Simulation summary

## orthorhombic Ni$_{3}$O$_{4}$ in #65
r2SCAN+U results
magnetic moment: 0.0 μB/atom

## HfFe2Si2 in Pbcm
r2SCAN meta-GGA results
magnetic moment: 0.0 μB/atom